MACE-MPA-0 (machine-learned potential) predicts that tetragonal CsHgRbTe (No. 93) has a volume of the conventional unit cell of 691.7 Å³ and a number of atoms in the cell of 16. HISS+SOC predicts that trigonal Pb2Se3Sn (No. 164) has a volume of the unit cell of 169.4 Å³ and a number of formula units Z of 1. GGA-PBE predicts that rock salt CsI has a volume of the conventional unit cell of 485.9 Å³ and a number of atoms in the cell of 8. GGA-PBEsol predicts that cubic H3ILi4 (No. 221) has a cell volume (8 atoms) of 124.1 Å³. r²SCAN gives rhombohedral Nb3Pd2Ti3 (No. 155) a unit cell volume (hexagonal axes, 24 atoms) of 398.3 Å³ and a volume per atom of 16.60 Å³. GGA-PBEsol gives La2ScYO6 (P21/c) a volume of the unit cell of 280.1 Å³ and a number of formula units Z of 2. r²SCAN predicts that cubic AuBa (No. 225) has a unit-cell volume of 294.5 Å³ and a number of formula units Z of 4. r²SCAN gives LaAgCdAs2 (P3m1) a unit cell volume (5 atoms) of 121.6 Å³. r²SCAN predicts that cubic GeHfNi2 (No. 225) has a cell volume V of 217.6 Å³ and a number of atoms in the cell of 16. r2SCANh predicts that orthorhombic BaNb4O13Ti (No. 63) has a cell volume V of 1007 Å³, a number of formula units Z of 4 and a volume per atom of 13.25 Å³. r²SCAN predicts that hexagonal AuCu4In3 (No. 187) has a unit-cell volume (8 atoms) of 140.6 Å³. GGA-PBEsol gives Cs3RbPt2Bi4 (Amm2) a cell volume of 774.0 Å³ and a number of formula units Z of 2.